First-principles data

Formula	Symmetry	System	Functional	Remark	Result
tristrontium tellurate	P-1, No. 2	-	r²SCAN shifted to the HSE06 gap	-	E<sub>onset</sub> (direct absorption, α = 1/μm) 5.67 eV; calculated offset of the absorption onset above the band gap 0.55 eV; E<sub>onset</sub> (direct absorption, α = 10/μm) 6.07 eV; coefficient of direct absorption for 589 nm light 0.00 per μm; maximum theoretical PV efficiency for a 0.5-micrometer-thick absorber (direct absorption only) 0.0 %
zinc-blende beryllium telluride	-	under uniaxial strain of -1.2% in the [110] direction	DFT-PBEsol	-	atomic volume 21.9 Å^3/atom
TeAt<sub>3</sub>	C2/m, No. 12	-	r²SCAN+rVV10	-	effective mass of electrons 0.56 m₀
intermetallic CuAuIn<sub>4</sub>	P4/mmm, No. 123	-	DFT-r2SCAN	-	mass density 8.970 g/cm^3; average nearest-neighbor distance 2.757 angstrom; unit-cell parameter a 4.530 angstrom; cell length c 6.493 angstrom; mean distance d<sub>avg</sub> of the 8 nearest atoms from the Cu site 2.742 angstrom
barium nickel indium oxide BaNiInO<sub>4</sub>	Pmmn, No. 59	-	r²SCAN+U	the magnetic order is undecided	magnetization M 0.14 Bohr magnetons per atom
intermetallic Sc<sub>5</sub>Ag<sub>4</sub>In	P4/mmm, No. 123	+2.25% (001) biaxial strain, out-of-plane dimension fixed	WC	-	density of states N(E) averaged over approximately E<sub>F</sub> ± 0.2 eV 0.911 states/eV per atom
Ag(001)–TaN-terminated ε-TaN-structured TaN(0001) interface	-	-	r²SCAN+rVV10	-	work of interfacial separation per unit area 1.57 J/m2; work of adhesion (lesser of the work of separation and twice the metal surface energy) 1.57 J/m2; Young contact angle θ<sub>Y</sub> 78 °; vertical distance across the interface 2.34 angstrom
iridium(IV) fluoride	Fdd2, No. 43	-	DFT-r2SCAN	-	net magnetization 0.18 T
Fm-3m Pt(100) on C2/c Y2GeO5(20-1)	-	-	r²SCAN+rVV10	-	shortest interatomic distance across the interface 2.01 angstrom; interface dipole Δ 1.21 eV
intermetallic FeRu<sub>3</sub>Ga<sub>12</sub>	Amm2, No. 38	-	DFT-PBEsol	-	atomic volume 16.9 Å^3/atom
Hf6N2O	P-31m	at 2.5 GPa	DFT-HSE06	-	min. optical phonon freq. at Γ (imag. as negative) 107.4 cm^-1
marcasite-type osmium ditelluride	-	As atom occupying a Te lattice site (AsTe), at the chemical potential limit most favorable to the defect	r²SCAN with HSE06 band edges	-	defect formation energy at the valence band maximum (q = +1) 0.76 eV; defect formation energy at the valence band maximum (q = 0) 0.98 eV; defect formation energy at the valence band maximum (q = -1) 1.25 eV
iron monoaluminide	P4/mmm, No. 123	-	DFT-r2SCAN	-	single-crystal elastic constant C11 114 GPa; single-crystal elastic constant C12 100 GPa; single-crystal elastic constant C13 86.5 GPa; single-crystal elastic constant C33 271 GPa; single-crystal elastic constant C44 108 GPa; single-crystal elastic constant C66 146 GPa
gallium aluminum antimonide GaAl<sub>2</sub>Sb<sub>3</sub>	Cc, No. 9	-	r²SCAN+rVV10	-	dω_max/dP 6.8 cm-1/GPa; mode gamma of the highest-energy phonon 1.20; lowest mode gamma of vibrations at 50 cm-1 or higher -1.2; K 57 GPa
TiMnP	Pnma	-	DFT-r2SCAN	-	atomic volume 12.9 Å^3/atom
Mo(111)/ML SnSe contact	-	-	r²SCAN+rVV10	the sheet didn't stay whole	unrelaxed work of adhesion 3.952 J/m2; out-of-plane spacing between the 2D layer and the electrode 1.633 angstrom; work function Φ of the contact 4.101 eV; ΔE<sub>vac</sub> on adding the sheet 0.500 eV
ZrNiCuSi2	I-4m2	-	DFT (LDA)	-	ΔH<sub>f</sub> -0.72 eV/atom
intermetallic PdAu<sub>3</sub>In<sub>2</sub>	C2/m, No. 12	-	DFT-r2SCAN	-	density of states at the Fermi level 0.28 per eV per atom
indium gallium aluminum antimonide InGaAlSb<sub>3</sub>	Imm2, No. 44	-	DFT-r2SCAN	-	min. optical phonon freq. at Γ (imag. as negative) 46.85 cm^-1; directionally averaged lattice thermal conductivity κ<sub>L</sub> at 300 K 16.46 W/m·K; directionally averaged lattice thermal conductivity at 300 K without isotope scattering 16.64 W/m·K
Rb3NpO4(OH)2·3H2O	C2/c	-	DFT-r2SCAN	-	single-crystal elastic constant C44 9.5 GPa; single-crystal elastic constant C55 10.3 GPa; single-crystal elastic constant C66 11.4 GPa; single-crystal elastic constant C15 5.5 GPa; single-crystal elastic constant C25 0.3 GPa; single-crystal elastic constant C35 8.7 GPa
niobium nickel silicide Nb<sub>9</sub>Ni<sub>4</sub>Si	I4/mcm, No. 140	-	DFT-r2SCAN	-	absorptive part of the interband relative permittivity at 3 eV 19; absorptive part of the interband relative permittivity at 5 eV 11
InPO3	P-421c	-	r²SCAN with spin–orbit coupling	-	spin-splitting energy ΔE (VB) 0.00 meV; conduction-band spin splitting 9 meV
AlIn<sub>2</sub>Ir<sub>2</sub>NiTi<sub>3</sub>	Amm2, No. 38	-	DFT-r2SCAN	-	plasma frequency ω<sub>p</sub> 1.35 eV; √⟨v_F²⟩ 2.40 ×10⁵ m/s; bulk resistivity × electron mean free path 67.2 ×10⁻¹⁶ Ω m²; lowest free-carrier plasma energy 0.78 eV; maximum plasma frequency 2.00 eV; resistivity–mean free path product along the best axis 33.0 ×10⁻¹⁶ Ω m²
ZnCuGe<sub>2</sub>O<sub>6</sub>	C2/c, No. 15	-	r²SCAN+U	-	average QTAIM charge of Cu 1.31 e; average QTAIM charge of Zn 1.42 e; average QTAIM charge of Ge 2.46 e; average QTAIM charge of O -1.27 e